Simulation summary

When Hf4Ga2CN in P-3m1 is calculated with PET-MAD-S 1.6 (machine-learned potential), the volume of the unit cell is 126.5 Å³, the number of formula units Z is 1 and the volume per atom is 15.82 Å³.

We ran r2SCAN on Sb3O4F in P2_1/c and found that its cell volume V (32 atoms) is 555.2 Å³.

We ran r2SCAN on Bi in Pnma (remark: doubtful) and found that its conventional cell volume (4 atoms) is 137.9 Å³.

When zinc-blende GaP is calculated with LDA, the volume of the conventional unit cell (8 atoms) is 156.7 Å³.

We ran PBEsol on Ba2BiNbO6 in C2/m and found that its volume of the unit cell is 309.9 Å³ and its number of formula units Z is 2.

We ran r2SCAN+D4 on SBr2 in I-4 and found that its conventional cell volume is 861.1 Å³ and its number of atoms in the cell is 24.

We ran rVV10 on C4H9P7 in P2_1/m and found that its volume of the unit cell (Z = 2) is 569.6 Å³.

We ran r2SCAN+rVV10 on ScV3O9 in P2_1 and found that its unit cell volume (26 atoms) is 265.5 Å³.

We ran SevenNet-l3i5 (machine-learned potential) on Ru2Rh3Ag3 in Pmm2 and found that its conventional cell volume is 123.5 Å³ and its number of formula units Z is 1.

We ran PET-OMat-S (machine-learned potential) on PbSi8C in R3m and found that its volume of the unit cell (hexagonal axes) is 598.9 Å³ and its number of formula units Z is 3.

We ran r2SCAN on NbTa2VC3 in R3m and found that its unit cell volume (hexagonal axes, Z = 3) is 247.5 Å³.

We ran SevenNet-l3i5 (machine-learned potential) on Ga2InBN4 in Pm and found that its unit cell volume (Z = 1) is 89.74 Å³.

We ran r2SCAN+SOC on SrCd2GeSi in Fmm2 and found that its unit-cell volume (Z = 4) is 463.9 Å³.

We ran LDA on pyrochlore La2Ti2O7 in Fd-3m and found that its unit-cell volume (Z = 8) is 1095 Å³.

We ran PBE+D3(BJ) on ScB5P6 in Amm2 and found that its cell volume is 372.7 Å³, its number of formula units Z is 2 and its volume per atom is 15.53 Å³.

When D022 NbAl3 is calculated with PBE, the unit-cell volume (8 atoms) is 127.9 Å³.

We ran N12 on IrPdCuAl in F-43m and found that its unit cell volume is 212.7 Å³ and its number of formula units Z is 4.

When NaNi2MnO6 in C2 is calculated with r2SCAN+U, the unit-cell volume (20 atoms) is 233.4 Å³.

We ran r2SCAN on MgGeN2 in P3m1 and found that its unit cell volume is 47.75 Å³ and its number of atoms in the cell is 4.

We ran PBEsol on Cu9SnRh2 in Immm and found that its unit cell volume is 301.2 Å³, its number of atoms in the cell is 24 and its volume per atom is 12.55 Å³.

We ran r2SCAN on Pb4TiO6 in Cc and found that its cell volume (44 atoms) is 836.9 Å³ and its volume per atom is 19.02 Å³.

When Ge7Si6C3 in R3m is calculated with r2SCAN, the conventional cell volume (hexagonal axes, Z = 3) is 838.2 Å³.

When ScB2N3 in P63/mmc is calculated with rev-vdW-DF2, the cell volume V (Z = 2) is 99.69 Å³ and the volume per atom is 8.307 Å³.

When HfZr3Se8 in R-3m is calculated with PBE, the unit cell volume (hexagonal axes) is 805.8 Å³ and the number of formula units Z is 3.